Q: What does HSE06 + SOC give for holes in Sr(N3)2 [Fddd] (remark: The holes are so heavy that they may hop rather than move in bands, which the calculation assumes)?
A: The maximum power factor per unit relaxation time (PF/τ) at 300 K is 18 ×10¹⁰ W/(m K² s), the maximum power factor per unit relaxation time (PF/τ) at 600 K is 25 ×10¹⁰ W/(m K² s) and the maximum power factor per unit relaxation time (PF/τ) at 900 K is 29 ×10¹⁰ W/(m K² s).

Q: What does HSE06 + SOC give for n-type carriers in PbSnTe2 (lead tin telluride) [#160]?
A: The maximum power factor per unit relaxation time (PF/τ) at 600 K is 37 ×10¹⁰ W/(m K² s) and the maximum power factor per unit relaxation time (PF/τ) at 900 K is 64 ×10¹⁰ W/(m K² s).

Task: estimate the r²SCAN + SOC result for holes in ScNbO4 [Pnc2] (remark: The holes are so heavy that they may hop rather than move in bands, which the calculation assumes).
Answer: maximum power factor per unit relaxation time (PF/τ) at 300 K 16 ×10¹⁰ W/(m K² s), maximum power factor per unit relaxation time (PF/τ) at 600 K 27 ×10¹⁰ W/(m K² s) and maximum power factor per unit relaxation time (PF/τ) at 900 K 32 ×10¹⁰ W/(m K² s)

Q: What does HSE06 + SOC give for n-type carriers in BaTiN2 (barium titanium nitride) [#129]?
A: The maximum power factor per unit relaxation time (PF/τ) at 300 K is 7.1 ×10¹⁰ W/(m K² s), the maximum power factor per unit relaxation time (PF/τ) at 600 K is 14 ×10¹⁰ W/(m K² s) and the maximum power factor per unit relaxation time (PF/τ) at 900 K is 19 ×10¹⁰ W/(m K² s).